* Mn2Mo2O7F2 (P2/m): r2SCAN+U volume of the unit cell 181.3 Å³, number of formula units Z 1
* tantalum tetratelluride (P4/nbm): r2SCAN+rVV10 volume of the unit cell 293.2 Å³, number of formula units Z 2
* La2Ge (P63/mmc): DFT-PBEsol volume of the unit cell 162.2 Å³, number of formula units Z 2
* HgBi2F8 (C2/m): r2SCAN+SOC volume of the unit cell 346.4 Å³, number of atoms in the cell 22, volume per atom 15.74 Å³
* Ta3Pb (Pm-3n): PET-OMat-S (machine-learned potential) volume of the unit cell (8 atoms) 154.9 Å³
* Sc2InAl2 (P4/mbm): DFT-r2SCAN volume of the unit cell (Z = 2) 202.0 Å³
* MgZrZnSn (P-1): DFT-HSE06 volume of the unit cell (Z = 1) 78.40 Å³, volume per atom 19.60 Å³
* Ni6CoSi7 (P4/mmm): PET-OMat-S (machine-learned potential) volume of the unit cell 156.2 Å³, number of atoms in the cell 14
* Au2TiF6 (P-31m): DFT-PBEsol volume of the unit cell (Z = 1) 122.8 Å³
* AgCuCd (Imma): DFT-PBEsol volume of the unit cell 196.6 Å³, number of formula units Z 4
* CaAu2Si (Pnma): DFT-r2SCAN volume of the unit cell 312.2 Å³, number of formula units Z 4
* InSb3O6 (C2): r2SCAN+rVV10 volume of the unit cell (Z = 8) 1238 Å³
* bismuth oxide (R-3c): DFT-PBE volume of the unit cell (hexagonal axes) 506.3 Å³, number of atoms in the cell 30
* NiMnTi2N4 (Pmmn): DFT-r2SCAN volume of the unit cell (16 atoms) 173.9 Å³
* La2RhGe3 (P-6m2): DFT-r2SCAN volume of the unit cell (Z = 1) 139.4 Å³
* boron thiophosphate (P222): r2SCAN+rVV10 volume of the unit cell 254.9 Å³, number of atoms in the cell 12, volume per atom 21.24 Å³
* FePt6 (Immm): EAM (force field) volume of the unit cell 201.6 Å³, number of atoms in the cell 14
* Y4Sn3Ge (Cm): DFT-HSE06 volume of the unit cell (16 atoms) 419.4 Å³
* Ir3Co4 (I4/mmm): DFT-r2SCAN volume of the unit cell (14 atoms) 174.9 Å³
* Zn6VO4(PO4)3 (P1): DFT-HSE06 volume of the unit cell 352.3 Å³, number of formula units Z 1
* AuCuZn2 (Pmmn): DFT-r2SCAN volume of the unit cell 112.8 Å³, number of formula units Z 2
* magnesium zirconate (R-3c): N12 volume of the unit cell (hexagonal axes) 352.1 Å³, number of atoms in the cell 30
* cobalt diphosphide (P21/c): DFT-PBE volume of the unit cell (12 atoms) 157.1 Å³
* CaMgNCl (I-4m2): DFT-r2SCAN volume of the unit cell 274.1 Å³, number of atoms in the cell 16
* Ba3SrBi2S (Immm): PET-OMat-S (machine-learned potential) volume of the unit cell 609.6 Å³, number of formula units Z 2
* TiOHCl (Pmm2): DFT (LDA) (remark: doubtful) volume of the unit cell (Z = 1) 44.54 Å³
* Ba3Zn2In3 (Cmcm): DFT-r2SCAN volume of the unit cell 1027 Å³, number of atoms in the cell 32, volume per atom 32.09 Å³
* iron(II,III) sulfide (Fd-3m): DFT-PBE volume of the unit cell (Z = 8) 851.3 Å³
* beta-LiAl (Fd-3m): RPBE volume of the unit cell (Z = 8) 263.0 Å³
* InGaTe2 (R3m): r2SCAN+rVV10 volume of the unit cell (hexagonal axes) 397.9 Å³, number of formula units Z 3
* Mg8Sn2Se5STe4 (Pm): DFT-PBEsol volume of the unit cell 467.0 Å³, number of formula units Z 1, volume per atom 23.35 Å³
* Ca2ZrTiO6 (C2/m): DFT-r2SCAN volume of the unit cell 242.7 Å³, number of atoms in the cell 20